formula  space group  functional  surface energy [J/m²]
Cd1 Cu2 S2 Si1 Te2(113) slab  Fmm2, no. 42  DFT-r2SCAN  0.35